DFT results

AlGaV2O8 (C2/m) / MS-B86bl / unit cell volume: 276.4 Å³ / number of formula units Z: 2 / volume per atom: 11.52 Å³
Mg3Ge2 (P43212) / PET-MAD-S 1.6 (machine-learned potential) / unit cell volume: 390.4 Å³ / number of atoms in the cell: 20 / volume per atom: 19.52 Å³
magnesite (magnesium carbonate) (R3̄c) / rVV10 / unit cell volume (hexagonal axes): 285.0 Å³ / number of formula units Z: 6
Co₄NbTi (F4̄3m) / PBEsol / volume of the unit cell: 288.6 Å³ / number of atoms in the cell: 24